Computed values

formula; space group; theory; result
CuC10N2H6Br6; P-1; r2SCAN+rVV10; "site moments (Cu) 0.54 μB; site moments (N) 0.05 μB"
CaCo9Si4; I4/mcm; r2SCAN; "site moments (Ca) -0.06 μB; site moments (Si) -0.05 μB"
Li3MoCl6; P-31c; r2SCAN+U; site moments (Mo) 2.15 μB
Fr2AmBr4; I4/mmm; r2SCAN+rVV10; site moments (Am) 6.56 μB